{"formula": "CdTe(110)–PtGe2 interface", "xc": "DFT-r2SCAN", "specific interface energy γi [J/m²]": 0.80}
{"formula": "W3Se2S4", "sg": "P3m1, no. 156", "case": "electrons", "xc": "r2SCAN + spin-orbit coupling", "remark": "The undoped crystal's own electrons and holes change the coefficient by 10 μV/K or more up to 10¹⁸ per cm³ at 900 K, and the second set's often at heavier doping and lower temperature too. Those values hang on the gap, and on giving electrons and holes the same relaxation time. r2SCAN usually makes a gap too narrow. HSE06 gives these bands a gap of 1.06 eV", "thermopower at 600 K for a doping level of 1e+18 cm⁻³ [μV K⁻¹]": -611, "thermopower at 600 K for a doping level of 1e+19 cm⁻³ [μV K⁻¹]": -415, "thermopower at 600 K for a doping level of 1e+20 cm⁻³ [μV K⁻¹]": -224, "thermopower at 600 K for a doping level of 1e+21 cm⁻³ [μV K⁻¹]": -91}
{"formula": "Mg2Cd2HgSeTe4", "sg": "Cm", "case": "-2% biaxial strain in the (010) plane", "xc": "PET-MAD-S 1.6+D3(BJ) (machine-learned potential)", "atomic volume [Å³ per atom]": 32}
{"formula": "MgTe2O5", "sg": "C2/c", "xc": "DFT (LDA)", "me* [mₑ]": 0.57}